DFT results

Bi4As4Te3 (R-3m, No. 166) | r2SCAN+rVV10 | E_f: -0.06 eV atom⁻¹
ReCoB (Pnma, No. 62) | r2SCAN meta-GGA | E_f: -0.22 eV atom⁻¹